Calculations on the AlGaP (Al content 93.75%)/GaAsP (P content 93.75%) heterojunction (substrate: GaAs0.0625P0.9375(001)) with HSE06 + spin-orbit coupling yield a CBM of GaAs0.0625P0.9375 relative to Al0.9375Ga0.0625P of 0.567 eV, a VBM of Al0.9375Ga0.0625P relative to GaAs0.0625P0.9375 of -0.613 eV, a calculated band gap of Al0.9375Ga0.0625P of 2.227 eV and a calculated band gap of GaAs0.0625P0.9375 of 2.181 eV.

Calculations on PdC10N2H10Cl2 (space group P-1) with r²SCAN+rVV10 yield a stiffness coefficient c44 of 3.7 GPa, a stiffness coefficient c55 of 9.2 GPa, a stiffness coefficient c66 of 8.4 GPa, a stiffness coefficient c14 of -0.1 GPa, a stiffness coefficient c15 of 0.8 GPa and a stiffness coefficient c16 of -4.8 GPa.

With r²SCAN, we obtain for orthorhombic Sc2Ba2O5 (space group Ima2, orthorhombic) a n (E ∥ a) of 2.002, a refractive index for light polarized along the b axis of 1.988 and a refractive index nc (E ∥ c) of 1.993.

Calculations on Hf2InSb3 (space group P-4m2) with r²SCAN yield an In quadrupolar coupling constant CQ (absolute value) of 310 MHz and a max. NQR freq. (In) of 51.6 MHz.

Calculations on InAl3P3As (space group P3m1) with r²SCANh yield a calculated band-gap energy of 2.24 eV.

Calculations on orthorhombic V3NbSe2S6 (space group Pmm2, orthorhombic) with r²SCAN+rVV10 yield a Vzz(Nb) of -10.5 ×10²¹ V/m², an EFG asymmetry parameter η at the Nb site of 0.15, a Nb quadrupolar coupling constant CQ (absolute value) of 81.5 MHz, a max. NQR freq. (Nb) of 13.5 MHz, a Vzz(Se) of -9.93 ×10²¹ V/m² and an EFG asymmetry parameter η at the Se site of 0.01.

With r²SCAN, we obtain for tetragonal CuNi5SbSe2 (space group I4mm, tetragonal) an atomic volume of 14.3 Å³/atom.

With r²SCAN, we obtain for Th2U2N7 (space group Fd-3m) an ε2 at 0.5 eV excluding the intraband (Drude) term of 24, an ε2 at 0.75 eV excluding the intraband (Drude) term of 16, an ε2 at 1 eV excluding the intraband (Drude) term of 4.3, an ε2 at 1.25 eV excluding the intraband (Drude) term of 2.7, an ε2 at 1.5 eV excluding the intraband (Drude) term of 1.7 and an ε2 at 2 eV excluding the intraband (Drude) term of 1.7.

With r²SCAN+rVV10 and r²SCAN, we obtain for gamma-zirconium phosphate (Zr(H2PO4)(PO4)·2H2O) a stiffness coefficient c46 of 2.9 GPa.

With r²SCAN, we obtain for monoclinic Cd2OS (space group Cm, monoclinic) an electron Fröhlich parameter αe of 0.444, an electron polaron binding energy of 19 meV, an effective mass of the electron polaron of 0.12 m_e, a Frohlich coupling strength for holes of 1.40, a hole polaron binding energy of 60 meV and an effective LO phonon energy ħω_LO of 43 meV.

With r²SCAN, we obtain for monoclinic CSi2 (space group P2/m, monoclinic) an atomic volume of 12.9 Å³/atom.

With r²SCAN, we obtain for tetragonal ordered Mg0.4Hg0.2Zn0.4Se (space group I-4m2, tetragonal) an atomic volume of 25.4 Å³/atom.

With r²SCAN+rVV10, we obtain for CaMoO4(001) [I4_1/a] on 4H SiC(11-20) a work of separation of 2.26 J m-2, a shortest interatomic distance across the interface of 1.66 angstrom and a dipole potential step across the interface of -0.90 eV.

Calculations on cubic RhBiSe (space group P2_13, cubic) with r²SCAN+rVV10 yield a formation enthalpy of -0.50 eV atom⁻¹.

Calculations on K2RaPtO4 (space group I-4m2) with HSE06 yield a calculated Eg^dir of 1.14 eV.

With the RPA on formation and cohesion (on r²SCAN's orbitals), we obtain for Hf4Al3 (space group P6/mmm) a RPA atomization energy per atom of 5.39 eV atom⁻¹ and a RPA-calculated E_form of -0.38 eV atom⁻¹.

With r²SCAN+rVV10, we obtain for orthorhombic Y2TeS2 (space group Immm, orthorhombic) a magnetic moment of 0.00 μB/atom.

Calculations on monoclinic Sn2CoY8 (space group C2/m, monoclinic) with r²SCAN yield a minimum Y–Co interatomic distance of 2.56 angstrom and a minimum Y–Sn interatomic distance of 3.16 angstrom.

With HSE06 + spin-orbit coupling, we obtain for p-type carriers in triclinic PdSe6Br2 (space group P-1, triclinic) a S at carrier concentration 1e+18 cm⁻³ and T = 600 K of 648 μV K⁻¹, a S at carrier concentration 1e+19 cm⁻³ and T = 600 K of 451 μV K⁻¹, a S at carrier concentration 1e+20 cm⁻³ and T = 600 K of 258 μV K⁻¹ and a S at carrier concentration 1e+21 cm⁻³ and T = 600 K of 99 μV K⁻¹.

With r²SCAN+D3(BJ), we obtain for monoclinic WMoNbSSe5 (space group Cm, monoclinic) (+2.4% biaxial strain in the (001) plane) an atomic volume of 21.2 Å³/atom.

Calculations on the Mo 3d core level of Mg3MoN4 (space group Pmn21) (reference: molybdenum, in space group 229) with r²SCAN yield a binding energy below the valence band edge of 228.73 eV, a core-electron binding energy shift (ΔCEBE) of 0.83 eV, a core-level shift excluding final-state screening of -0.59 eV and a screening correction to the initial-state core-level shift of 1.42 eV.

Calculations on Y4Th2Zr3O14Br2F2 (space group P-3m1) with r²SCAN+rVV10 yield a formation enthalpy of -3.79 eV atom⁻¹.

Calculations on 151Eu Mössbauer spectroscopy of hexagonal Mg3Eu4H14 (space group P-62m, hexagonal) with r²SCAN yield a mean isomer shift δ with respect to EuF3 of -10.4 mm/s.

With r²SCAN, we obtain for trigonal Zn3BeSSe3 (space group P3m1, trigonal) (remark: without LO-TO splitting) a highest optical phonon frequency at Γ of 518 1/cm.